tetragonal FeGe3La (I4mm) | PET-OMat-S (machine-learned potential) | formation energy: -0.53 eV per atom
trigonal ordered In0.5Ga0.5Se (P3m1) | rev-vdW-DF2 | formation energy: -0.34 eV per atom
Sn2HfGeN4 (Cm) | GGA-PBEsol | formation energy: -0.40 eV per atom
cubic Au3CuSb4Sn4 (P-43m) | AM05 | formation energy: -0.04 eV per atom
tetragonal Hf2La2O5Se2 (I4/mmm) | r²SCAN | formation energy: -3.45 eV per atom
trigonal Co2Si3 (P-3m1) | r²SCAN | formation energy: -0.37 eV per atom
tetragonal In5PtZr (P4/mmm) | r²SCAN | formation energy: -0.37 eV per atom
triclinic C17H14ClNO5 (P-1) | r2SCAN+rVV10 | formation energy: -0.26 eV per atom
Ni3VO5 (P-1) | r2SCAN+U | formation energy: -1.62 eV per atom
trigonal CNbSe2Ta (P3m1) | r2SCAN+rVV10 | formation energy: -0.91 eV per atom
rhombohedral Na4Pm3S8Y (R-3m) | r²SCAN | formation energy: -2.11 eV per atom
tetragonal Au5Cu3 (P4/mmm) | GGA-PBEsol | formation energy: -0.05 eV per atom
monoclinic CaCdO5Sr3 (Cm) | GGA-PBEsol | formation energy: -2.51 eV per atom
orthorhombic Mo2Si6W (C222) | r²SCAN | formation energy: -0.38 eV per atom
alpha-trimanganese tetraoxide | BEEF-vdW | formation energy: -1.75 eV per atom [experimental value: formation enthalpy -1387 kJ/mol, or -2.054 eV/atom (298 K)]
LaCuOTe (P4/nmm) | vdW-DF-cx | formation energy: -1.95 eV per atom
Li3AgCl4 (I-42m) | LDA (remark: doubtful: it includes the strain energy of another functional's geometry) | formation energy: -1.59 eV per atom
sulvanite-type copper tantalum selenide (P-43m) | r2SCAN+rVV10 | formation energy: -0.57 eV per atom
CsNaLiAlO3 (C2/m) | PBE0 | formation energy: -2.10 eV per atom
cubic P4Rb8W (Fd-3m) | r2SCAN+rVV10 | formation energy: -0.39 eV per atom
rhombohedral BiK4La3O8 (R-3m) | r²SCAN | formation energy: -2.50 eV per atom
monoclinic AsCa4I2P (P2/m) | PET-MAD-S 1.6+D3(BJ) (machine-learned potential) | formation energy: -1.76 eV per atom
tetragonal Cu2Ge2Y (I4/mmm) | r²SCAN | formation energy: -0.55 eV per atom
YRu3AlSn (P-6m2) | HSE | formation energy: -0.33 eV per atom
monoclinic cesium dihydrogen phosphate (P2_1/m) | RPBE | formation energy: -1.70 eV per atom [experimental value: formation enthalpy -374 kcal/mol (298 K)]
hexagonal FGT (P6_3/mmc) | r²SCAN | formation energy: -0.07 eV per atom
monoclinic Ca4Cl8Hg (C2/m) | r2SCAN+rVV10 | formation energy: -2.54 eV per atom
Co2Fe3W(PO4)6 (R3) | r2SCAN+U | formation energy: -2.18 eV per atom
tetragonal O4ScSr2 (I4/mmm) | GGA-PBEsol | formation energy: -2.84 eV per atom
trigonal Cd3Ga3O14SbSi2 (P321) | WC (remark: doubtful: it includes the strain energy of another functional's geometry) | formation energy: -1.83 eV per atom
SrCdAlF7 (Pnma) | r2SCAN+rVV10 | formation energy: -3.61 eV per atom
rhombohedral BaIr (R-3m) | PET-OMat-S (machine-learned potential) | formation energy: -0.22 eV per atom